First-principles data

When Zr2Ni (Pnma, no. 62) is calculated with r²SCAN, the volume-normalised absorption cross-section of a small spherical particle in water over 400–700 nm is 11 μm²/μm³ and the volume-normalised absorption cross-section of a small spherical particle in water over 700–1350 nm is 4.6 μm²/μm³.
When Lu6TeS12 (R-3, no. 148) is calculated with SOGGA, the average volume per atom is 21.8 Å³/atom.
When ThNi (Cmcm, no. 63) is calculated with r²SCAN, the density is 11.15 g/cm³, the atomization energy per atom is 5.68 eV per atom and the D(EF) is 0.755 per eV per atom.
When the (130) surface plane of SrCaZnSbAs (Cmc21, no. 36) (terminated by Ca over Zn, from the bulk band edges) is calculated with r2SCAN+rVV10, the E_vac − E_VBM is 3.17 eV.